{"compound": "Cs2MoBr6", "space_group": "P-3m1", "method": "MS-PBEl", "remark": "another spin order may be lower", "net moment per formula unit [μB]": 2.00}
{"compound": "zircon-type YAsO4", "space_group": "I41/amd", "method": "HSE", "net magnetic moment [μB per formula unit]": 0.00}
{"compound": "La2Fe17", "space_group": "R-3m", "method": "DFT-LDA", "magnetic moment [μB/formula unit]": 24.51}
{"compound": "Cs3 Ni2 O5", "space_group": "Cm", "method": "r²SCAN+rVV10", "remark": "the magnetic order is undecided", "total magnetic moment [μB/formula unit]": 1.0}